Calculated properties

Ni$_{2}$FeV$_{3}$(PO$_{4}$)$_{6}$ (P1) by r²SCAN+U → bulk over shear modulus 2.58, longitudinal sound speed 8.06 km/s, transverse sound speed 4.07 km/s, mean sound speed 4.57 km/s, Debye temperature 597 K, minimum lattice thermal conductivity 1.7 W/(m K)
AgGa$_{5}$Se$_{4}$S$_{4}$ (P-42m), hole-type charge carriers by r²SCAN + SOC (remark: The undoped crystal's own electrons and holes change the coefficient by 10 μV/K or more up to 10¹⁸ per cm³ at 900 K, and the second set's often at heavier doping and lower temperature too. Those values hang on the gap, and on giving electrons and holes the same relaxation time. r2SCAN usually makes a gap too narrow. HSE06 gives these bands a gap of 1.49 eV) → highest power factor over relaxation time (300 K) 17 ×10¹⁰ W/(m K² s), highest power factor over relaxation time (600 K) 34 ×10¹⁰ W/(m K² s), highest power factor over relaxation time (900 K) 50 ×10¹⁰ W/(m K² s)